Computed values

Calculations on ScCl₃ (scandium(III) chloride) [R3̄, #148] with r²SCAN+D4 yield a volumetric mass density of 2.41 g/cm3 and a signed distance to the hull of all other phases (positive above) of -394 meV/atom. Measurements on it find a density of 2.39 g/cm³ (D0_5 type).

With r²SCAN, we obtain for BiCoO3 [I4/m] a volumetric mass density of 8.35 g/cm3, a signed distance to the hull of all other phases (positive above) of 42 meV/atom and a crystal binding energy relative to isolated atoms of 4.37 eV/atom.